Simulation summary

NaYVO4 [P-421m, No. 113]
functional: r2SCAN+U
volume of the unit cell: 338.5 Å³
number of formula units Z: 4

B4 magnesium sulfide
functional: PBEsol
volume of the unit cell: 90.13 Å³
number of atoms in the cell: 4

Co2Pd [P-3m1, No. 164]
functional: SCAN
volume of the unit cell (Z = 1): 36.52 Å³
volume per atom: 12.17 Å³

columbite manganese niobate
functional: RPBE
volume of the unit cell: 444.6 Å³
number of formula units Z: 4
volume per atom: 12.35 Å³

Y5MgRh6 [Immm, No. 71]
functional: r²SCAN
volume of the unit cell: 458.6 Å³
number of atoms in the cell: 24

MnRhPt6 [I4/mmm, No. 139]
functional: SevenNet-l3i5 (machine-learned potential)
volume of the unit cell: 244.7 Å³
number of formula units Z: 2
volume per atom: 15.29 Å³

ζ-Fe2N-type divanadium carbide
functional: r²SCAN
volume of the unit cell (Z = 4): 129.5 Å³

Sr2MgTeO6 [C2/m]
functional: LDA
volume of the unit cell: 241.0 Å³
number of atoms in the cell: 20

ZrTiN2 [R-3m, No. 166]
functional: r²SCAN
volume of the unit cell (hexagonal axes): 129.5 Å³
number of formula units Z: 3
volume per atom: 10.79 Å³

MgPt5Zn4 [P4/mmm, No. 123]
functional: SevenNet-0 (machine-learned potential)
volume of the unit cell: 149.5 Å³
number of formula units Z: 1

In3As2Sb [Cmc21]
functional: r²SCAN
volume of the unit cell: 735.3 Å³
number of atoms in the cell: 24
volume per atom: 30.64 Å³

Cd5ZnS6 [P3m1, No. 156]
functional: PBEsol
volume of the unit cell: 285.2 Å³
number of formula units Z: 1
volume per atom: 23.77 Å³

V2W2CN3 [Pmm2, No. 25]
functional: MACE-MPA-0 (machine-learned potential)
volume of the unit cell: 76.20 Å³
number of atoms in the cell: 8
volume per atom: 9.525 Å³

Ru4TaNb3C6 [P1]
functional: r²SCAN
volume of the unit cell: 166.3 Å³
number of formula units Z: 1
volume per atom: 11.88 Å³

silica (SiO2) [P212121, No. 19]
functional: r²SCAN
volume of the unit cell: 1080 Å³
number of formula units Z: 24
volume per atom: 15.00 Å³

Mn2CrTcO6 [P1, No. 1]
functional: r2SCAN+U
volume of the unit cell (10 atoms): 105.5 Å³